First-principles data

BaRhAl$_2$ (Cmcm, No. 63) was studied in r2SCAN meta-GGA, where its CIE L* equals 74, its a* coordinate in CIELAB color space equals 3, its b* equals 8 and its chroma C* equals 8.

C36H16N4O2 (P-1) was studied in r²SCAN+rVV10 shifted to the HSE06 gap, where its η$_{max}$ of an ideal 0.5 μm thick solar cell (direct transitions only) equals 31.3 %.

allabogdanite (Fe$_2$P) (Pnma, No. 62) was studied in r2SCAN meta-GGA, where its elastic constant C$_{11}$ equals 303 GPa, its elastic constant C$_{12}$ equals 136 GPa, its elastic constant C$_{13}$ equals 133 GPa, its elastic constant C$_{22}$ equals 331 GPa, its elastic constant C$_{23}$ equals 170 GPa and its elastic constant C$_{33}$ equals 418 GPa.

the AgYTe$_2$(100)/RbBr(100) interface, coincidence cell 2 was studied in r²SCAN+rVV10, where its ideal work of separation (W$_{sep}$) equals 0.138 J m⁻², its shortest film–substrate distance equals 3.81 Å and its interface dipole equals 0.168 eV.

Within r2SCAN meta-GGA, CCTO (CaCu$_3$Ti$_4$O$_{12}$) is found to have a CBM effective mass of 2.00 m₀.

Within r2SCAN meta-GGA, InSn$_3$ (P2$_1$/m, No. 11) is found to have a DOS(E$_F$) (with SOC) of 0.47 per eV per atom.

Within r2SCAN meta-GGA, Sr$_8$Zr$_2$Ta$_{19}$Fe$_{19}$Co$_2$Sb$_{21}$S$_8$ (P3m1, No. 156) is found to have an E$_f$ of -0.7 eV per atom.

Within a learned potential, on a structure that the potential relaxed and DFT didn't, Sr$_3$GeN$_2$ (P4/mbm, No. 127) is found to have a V$_{MLIP}$ (MLIP-relaxed geometry, not DFT-relaxed) of 21.61 Å³ per atom, a formation energy from a machine-learning potential on its own relaxed structure without DFT relaxation of -0.661 eV per atom and a ΔE$_{MLIP}$ vs. competing phases (MLIP-relaxed, not DFT-relaxed) of 51 meV atom⁻¹.